Computed values

| crystal | functional | cell volume [Å³] | number of formula units Z | volume per atom [Å³] |
|---|---|---|---|---|
| zinc-blende gallium phosphide | PBEsol | 160.6 | 4 | 20.07 |